TiCF$_{7}$ [I4/mmm]
functional: r2SCAN+U+rVV10
cell volume: 439.6 Å³
number of formula units Z: 4

CsRb2KH4 [Cmmm]
functional: HSE06
cell volume: 439.1 Å³
number of formula units Z: 2

Co$_{2}$GeP [P2$_{1}$/c]
functional: r2SCAN
cell volume (16 atoms): 191.0 Å³
volume per atom: 11.94 Å³

MgZn$_{5}$GeO$_{8}$ [Immm]
functional: rigid-ion Morse (force field)
cell volume (30 atoms): 293.3 Å³
volume per atom: 9.775 Å³

La$_{2}$GeS [I4$_{1}$/amd]
functional: r2SCAN
cell volume: 455.2 Å³
number of formula units Z: 4

MgLu$_{3}$N [Pm$\bar{3}$m]
functional: PBEsol
cell volume: 103.1 Å³
number of formula units Z: 1
volume per atom: 20.62 Å³

TiTaAl$_{6}$ [Cmmm]
functional: EAM (force field)
cell volume (16 atoms): 268.4 Å³
volume per atom: 16.78 Å³

MnScRuO6 [P312]
functional: r2SCAN
cell volume: 96.39 Å³
number of formula units Z: 1
volume per atom: 10.71 Å³

In$_{4}$P$_{2}$AsSb [Cm]
functional: PBEsol
cell volume: 451.9 Å³
number of formula units Z: 2

PtNi$_{6}$Zn$_{2}$ [C2/m]
functional: r2SCAN
cell volume (Z = 2): 208.8 Å³
volume per atom: 11.60 Å³

TaV$_{2}$N$_{3}$ [P$\bar{6}$m2]
functional: PBEsol
cell volume: 55.08 Å³
number of atoms in the cell: 6

WPt$_{6}$Ga [P4/mmm]
functional: r2SCAN
cell volume: 121.7 Å³
number of atoms in the cell: 8

Ho$_{3}$GaO$_{6}$ [Cmc2$_{1}$]
functional: r2SCAN
cell volume (Z = 4): 518.4 Å³

BaPb2Te2Se [Immm]
functional: LDA
cell volume (Z = 2): 403.1 Å³

A15 V$_{3}$Sb
functional: LAK
cell volume: 122.7 Å³
number of atoms in the cell: 8

ScTaFeGe$_{2}$ [C2/m]
functional: GAM
cell volume (Z = 4): 310.5 Å³